We ran DFT (r2SCAN) on V4GaC2P (P-6m2) and found that its 2p orbital population per C atom (occupied states) is 3.3, its occupied C 2p band center relative to the Fermi level is -4.70 eV, its 3p orbital population per P atom (occupied states) is 3.6 and its occupied P 3p band center relative to the Fermi level is -4.67 eV.
We ran DFT (r2SCAN) on Sc5Rh3 (P63/mcm) and found that its unscreened plasma frequency is 2.30 eV, its square root of the mean-square Fermi velocity is 1.95 ×10⁵ m/s, its λ × ρ0 is 20.6 ×10⁻¹⁶ Ω m², its smallest principal plasma frequency is 2.12 eV, its maximum plasma frequency is 2.61 eV and its product of resistivity and electron mean free path along the most favourable axis is 15.1 ×10⁻¹⁶ Ω m².
We ran DFT (r2SCAN) on SnSi3Ge4 (R3m) and found that its heat of formation is 0.1 eV per atom.
We ran DFT (r2SCAN) on Y2WO6 (yttrium oxytungstate) (P42/mnm) (for T = 600 K) and found that its κL along a is 4.0 W m-1 K-1, its lattice thermal conductivity along the b axis is 4.0 W m-1 K-1 and its κL,c is 3.3 W m-1 K-1.